First-principles data

GaNaPo2 (I4/mcm) by r²SCAN+rVV10 -> electrons per atom (filled shells, Ga 4s) 1.2, band centre from the Fermi level (filled shells, Ga 4s) -6.29 eV, electrons per atom (filled shells, Ga 4p) 1.8, band centre from the Fermi level (filled shells, Ga 4p) -4.45 eV, electrons per atom (filled shells, Po 6p) 4.4, band centre from the Fermi level (filled shells, Po 6p) -2.15 eV